Computed values

formula & space group & system & theory & remark & result \\
\hline
scandium(III) sulfide & P-1 & substitutional phosphorus on the sulfur site (PS), 2i site at (0.01, 0.71, 0.88), under the growth conditions most favorable for the defect & r2SCAN with HSE06 band edges & - & defect formation energy ΔH$_D$,q (q = +1, E$_F$ = E$_V$) 1.29 eV; defect formation energy ΔH$_D$,q (q = 0, E$_F$ = E$_V$) 1.76 eV; defect formation energy ΔH$_D$,q (q = -1, E$_F$ = E$_V$) 2.42 eV \\
Ag1 Nb1 Rb2 S4 & Fddd & rubidium monovacancy (VRb), at the allowed chemical potentials that minimize its formation energy & r2SCAN+rVV10 with HSE06 band edges & further charges may be stable & defect formation energy ΔH$_D$,q (q = 0, E$_F$ = E$_V$) 1.31 eV; defect formation energy ΔH$_D$,q (q = -1, E$_F$ = E$_V$) 2.00 eV \\
C$_6$H$_6$N$_4$O$_3$Pb & P-1 & nitrogen monovacancy (VN), Wyckoff 2i, x = 0.32, y = 0.63, z = 0.91, at equilibrium with the decomposition phases & r2SCAN+rVV10 with HSE06 band edges & further charges may be stable; Its formation energy is below zero at every Fermi level, so either the crystal takes up this defect in bulk, or a competing phase that would limit it isn't listed & defect formation energy ΔH$_D$,q (q = +1, E$_F$ = E$_V$) -3.14 eV; defect formation energy ΔH$_D$,q (q = 0, E$_F$ = E$_V$) -0.62 eV \\
Cs4 H10 Mg3 & Cmce & magnesium monovacancy (VMg), 8f (0, 0.12, 0.84), at equilibrium with the competing phases the host would decompose into & r2SCAN with HSE06 band edges & - & defect formation energy ΔH$_D$,q (q = +2, E$_F$ = E$_V$) -1.74 eV; defect formation energy ΔH$_D$,q (q = +1, E$_F$ = E$_V$) 0.95 eV; defect formation energy ΔH$_D$,q (q = 0, E$_F$ = E$_V$) 2.14 eV; defect formation energy ΔH$_D$,q (q = -1, E$_F$ = E$_V$) 5.69 eV; defect formation energy ΔH$_D$,q (q = -2, E$_F$ = E$_V$) 8.15 eV \\
Al2 Ba2 Ca1 P4 & C2/m & substitutional silicon on the aluminum site (SiAl), at the allowed chemical potentials that minimize its formation energy & r2SCAN+rVV10 with HSE06 band edges & - & defect formation energy ΔH$_D$,q (q = +1, E$_F$ = E$_V$) 0.03 eV; defect formation energy ΔH$_D$,q (q = 0, E$_F$ = E$_V$) 1.03 eV; defect formation energy ΔH$_D$,q (q = -1, E$_F$ = E$_V$) 2.84 eV \\
2H-tungsten diselenide & P6$_3$/mmc & substitutional aluminum on the tungsten site (AlW), at the allowed chemical potentials that minimize its formation energy & r2SCAN+rVV10 with HSE06 band edges & further charges may be stable & defect formation energy ΔH$_D$,q (q = +1, E$_F$ = E$_V$) 3.21 eV; defect formation energy ΔH$_D$,q (q = 0, E$_F$ = E$_V$) 3.01 eV; defect formation energy ΔH$_D$,q (q = -1, E$_F$ = E$_V$) 3.55 eV \\
MgCd3S4 & P-43m & Cd on S's site, in the growth that favours it most & r2SCAN+rVV10 with HSE06 band edges & further charges may be stable & defect formation energy ΔH$_D$,q (q = +2, E$_F$ = E$_V$) -0.74 eV; defect formation energy ΔH$_D$,q (q = +1, E$_F$ = E$_V$) 1.14 eV; defect formation energy ΔH$_D$,q (q = 0, E$_F$ = E$_V$) 3.00 eV; defect formation energy ΔH$_D$,q (q = -1, E$_F$ = E$_V$) 6.05 eV; defect formation energy ΔH$_D$,q (q = -2, E$_F$ = E$_V$) 9.29 eV \\
O1 S2 Y2 & P2$_1$/c & native sulfur interstitial (S$_{i}$), at the allowed chemical potentials that minimize its formation energy & r2SCAN with HSE06 band edges & further charges may be stable & defect formation energy ΔH$_D$,q (q = +2, E$_F$ = E$_V$) 0.36 eV; defect formation energy ΔH$_D$,q (q = +1, E$_F$ = E$_V$) 1.00 eV; defect formation energy ΔH$_D$,q (q = 0, E$_F$ = E$_V$) 1.45 eV; defect formation energy ΔH$_D$,q (q = -1, E$_F$ = E$_V$) 4.18 eV; defect formation energy ΔH$_D$,q (q = -2, E$_F$ = E$_V$) 6.62 eV \\
As1 Ga2 Sb1 & I-42d & interstitial hydrogen atom (H$_{i}$), at the allowed chemical potentials that minimize its formation energy & r2SCAN+rVV10 with HSE06 band edges & - & defect formation energy ΔH$_D$,q (q = +1, E$_F$ = E$_V$) 1.59 eV; defect formation energy ΔH$_D$,q (q = 0, E$_F$ = E$_V$) 2.48 eV; defect formation energy ΔH$_D$,q (q = -1, E$_F$ = E$_V$) 2.58 eV \\
titanium tin oxide TiSnO3 & P21/m & substitutional Nd impurity at the Sn site, in the growth environment that most promotes this defect & r2SCAN+rVV10 with HSE06 band edges & further charges may be stable & defect formation energy ΔH$_D$,q (q = 0, E$_F$ = E$_V$) 1.90 eV \\
AlN & F-43m & Si on Al's site, in the growth that favours it most & r2SCAN with HSE06 band edges & - & defect formation energy ΔH$_D$,q (q = +1, E$_F$ = E$_V$) -3.25 eV; defect formation energy ΔH$_D$,q (q = 0, E$_F$ = E$_V$) 1.22 eV \\
Ba1 S4 Tb2 & Pnma & substitutional magnesium on the terbium site (MgTb), 4c site at fractional coordinates (0.07, 0.25, 0.39), growth optimized for forming this defect & r2SCAN+rVV10 with HSE06 band edges & further charges may be stable & defect formation energy ΔH$_D$,q (q = +1, E$_F$ = E$_V$) 0.81 eV; defect formation energy ΔH$_D$,q (q = -1, E$_F$ = E$_V$) 1.74 eV \\
wurtzite GaN & P63mc & Ni on Ga's site, in the growth that favours it most & r2SCAN with HSE06 band edges & further charges may be stable & defect formation energy ΔH$_D$,q (q = 0, E$_F$ = E$_V$) 3.26 eV; defect formation energy ΔH$_D$,q (q = -1, E$_F$ = E$_V$) 5.38 eV; defect formation energy ΔH$_D$,q (q = -2, E$_F$ = E$_V$) 9.56 eV \\
Hg3 Mg1 Te4 & P-43m & mercury monovacancy (VHg), at the allowed chemical potentials that minimize its formation energy & r2SCAN+rVV10 with HSE06 band edges & further charges may be stable & defect formation energy ΔH$_D$,q (q = +2, E$_F$ = E$_V$) 1.53 eV; defect formation energy ΔH$_D$,q (q = 0, E$_F$ = E$_V$) 1.58 eV; defect formation energy ΔH$_D$,q (q = -2, E$_F$ = E$_V$) 2.07 eV \\
Mg3 N4 W1 & Pmn2$_1$ & native magnesium interstitial (Mg$_{i}$), at the allowed chemical potentials that minimize its formation energy & r2SCAN with HSE06 band edges & - & defect formation energy ΔH$_D$,q (q = +2, E$_F$ = E$_V$) -2.24 eV; defect formation energy ΔH$_D$,q (q = +1, E$_F$ = E$_V$) 1.31 eV \\
Cu1 S2 Sc1 & P3m1 & native scandium interstitial (Sc$_{i}$), at the allowed chemical potentials that minimize its formation energy & r2SCAN with HSE06 band edges & further charges may be stable & defect formation energy ΔH$_D$,q (q = +3, E$_F$ = E$_V$) 0.02 eV; defect formation energy ΔH$_D$,q (q = +2, E$_F$ = E$_V$) 1.04 eV; defect formation energy ΔH$_D$,q (q = +1, E$_F$ = E$_V$) 2.72 eV \\
CNAS (Ca$_3$Al$_3$NbSi$_2$O$_{14}$) & - & substitutional titanium on the aluminum site (TiAl), at the allowed chemical potentials that minimize its formation energy & r2SCAN with HSE06 band edges & - & defect formation energy ΔH$_D$,q (q = +1, E$_F$ = E$_V$) -3.46 eV; defect formation energy ΔH$_D$,q (q = -1, E$_F$ = E$_V$) 5.86 eV \\
Mg6 S5 Se1 & C2/m & sulfur monovacancy (VS), at (0, 0.33, 0), Wyckoff 4g, synthesis conditions most conducive to this defect & r2SCAN with HSE06 band edges & further charges may be stable & defect formation energy ΔH$_D$,q (q = +2, E$_F$ = E$_V$) -3.36 eV; defect formation energy ΔH$_D$,q (q = +1, E$_F$ = E$_V$) -1.07 eV; defect formation energy ΔH$_D$,q (q = 0, E$_F$ = E$_V$) 1.57 eV \\
double perovskite Sr$_2$ScSbO$_6$ & P2$_1$/c & substitutional lithium on the strontium site (LiSr), at the allowed chemical potentials that minimize its formation energy & r2SCAN with HSE06 band edges & - & defect formation energy ΔH$_D$,q (q = +1, E$_F$ = E$_V$) 2.09 eV; defect formation energy ΔH$_D$,q (q = 0, E$_F$ = E$_V$) 2.28 eV; defect formation energy ΔH$_D$,q (q = -1, E$_F$ = E$_V$) 3.19 eV \\
Al1 Ga1 Sb2 & I-42d & gallium-on-aluminum antisite (GaAl), at the allowed chemical potentials that minimize its formation energy & r2SCAN+rVV10 with HSE06 band edges & - & defect formation energy ΔH$_D$,q (q = 0, E$_F$ = E$_V$) -0.02 eV; defect formation energy ΔH$_D$,q (q = -2, E$_F$ = E$_V$) 3.62 eV \\
chalcopyrite magnesium silicon arsenide & - & silicon-on-arsenic antisite (SiAs), at the allowed chemical potentials that minimize its formation energy & r2SCAN with HSE06 band edges & - & defect formation energy ΔH$_D$,q (q = +1, E$_F$ = E$_V$) 1.62 eV; defect formation energy ΔH$_D$,q (q = 0, E$_F$ = E$_V$) 1.70 eV; defect formation energy ΔH$_D$,q (q = -1, E$_F$ = E$_V$) 2.49 eV \\
Cd1 Mg1 Se4 Zn2 & I-42m & zinc monovacancy (VZn), at the allowed chemical potentials that minimize its formation energy & r2SCAN+rVV10 with HSE06 band edges & further charges may be stable & defect formation energy ΔH$_D$,q (q = +4, E$_F$ = E$_V$) 2.65 eV; defect formation energy ΔH$_D$,q (q = +3, E$_F$ = E$_V$) 1.92 eV; defect formation energy ΔH$_D$,q (q = +2, E$_F$ = E$_V$) 1.65 eV; defect formation energy ΔH$_D$,q (q = 0, E$_F$ = E$_V$) 2.37 eV; defect formation energy ΔH$_D$,q (q = -1, E$_F$ = E$_V$) 2.77 eV; defect formation energy ΔH$_D$,q (q = -2, E$_F$ = E$_V$) 4.01 eV \\
In6Se7 & P21/m & N on Se's site, site 2e at 0.16 0.25 0.49, in the growth that favours it most & r2SCAN+rVV10 with HSE06 band edges & - & defect formation energy ΔH$_D$,q (q = +1, E$_F$ = E$_V$) 2.82 eV; defect formation energy ΔH$_D$,q (q = 0, E$_F$ = E$_V$) 2.76 eV; defect formation energy ΔH$_D$,q (q = -1, E$_F$ = E$_V$) 2.77 eV \\
β-gallium(III) selenide & Cc & substitutional iron on the gallium site (FeGa), 4a site, fractional coordinates 0.03, 0.25, 0.5, growth limit where the defect forms most readily & r2SCAN with HSE06 band edges & - & defect formation energy ΔH$_D$,q (q = +1, E$_F$ = E$_V$) 0.71 eV; defect formation energy ΔH$_D$,q (q = 0, E$_F$ = E$_V$) 0.39 eV; defect formation energy ΔH$_D$,q (q = -1, E$_F$ = E$_V$) 1.46 eV; defect formation energy ΔH$_D$,q (q = -2, E$_F$ = E$_V$) 3.86 eV \\